First-principles data

At the PBE level, CdBaF$_4$ (space group R$\bar{3}$m) shows a volume of the conventional unit cell (hexagonal axes) of 307.2 Å³ and a number of formula units Z of 3.
At the MACE-MPA-0 (machine-learned potential) level, Ag$_2$KPCl$_6$ (space group R3) shows a volume of the conventional unit cell (hexagonal axes) of 935.1 Å³ and a number of atoms in the cell of 30.
At the PBE level, La$_2$O$_2$Te (space group I4/mmm) shows a unit cell volume of 225.7 Å³ and a number of atoms in the cell of 10.
At the r²SCAN level, PtSr$_2$ (space group I4/mcm) shows a volume of the unit cell of 389.6 Å³ and a number of atoms in the cell of 12.
According to r²SCAN, half-Heusler YPdSb (space group F-43m) has a volume of the conventional unit cell (Z = 4) of 284.5 Å³ and a volume per atom of 23.71 Å³.
According to r2SCAN+U, Co$_2$ZnO$_4$ (space group P2/m) has a cell volume of 66.36 Å³ and a number of formula units Z of 1.
According to PBEsol, Al$_2$InBP$_4$ (space group R3m) has a conventional cell volume (hexagonal axes) of 463.9 Å³ and a number of atoms in the cell of 24.
According to r2SCAN+rVV10, Sr$_2$Ba$_3$Cl$_{10}$ (space group R$\bar{3}$m) has a unit-cell volume (hexagonal axes) of 1375 Å³ and a number of formula units Z of 3.
According to r²SCAN, HfTa2Co3Zn6 (space group Cmm2) has a conventional cell volume of 337.0 Å³, a number of atoms in the cell of 24 and a volume per atom of 14.04 Å³.
According to PBE, HfN (space group P6$_3$/mmc) has a unit cell volume (Z = 2) of 47.00 Å³ and a volume per atom of 11.75 Å³.
According to r²SCAN, Ba2ZnS3 (space group Pnma) has a unit cell volume of 645.6 Å³ and a number of atoms in the cell of 24.
At the r²SCAN level, ZrSi (space group Pnma) shows a unit cell volume (16 atoms) of 282.2 Å³ and a volume per atom of 17.64 Å³.
At the LDA level, SnZnN$_2$ (space group R$\bar{3}$m) shows a unit cell volume (hexagonal axes) of 129.0 Å³ and a number of formula units Z of 3.
According to PBE, Rb2Sn2O3 (space group Pmmn) has a unit-cell volume (Z = 2) of 344.5 Å³.
According to MACE-MPA-0 (machine-learned potential), Cu$_2$Mg$_2$CsAs$_3$ (space group Pmmm) has a volume of the unit cell (8 atoms) of 197.5 Å³.
According to MACE-MPA-0 (machine-learned potential), tetragonal La2CoO4 (space group I4/mmm) has a cell volume of 192.7 Å³ and a number of atoms in the cell of 14.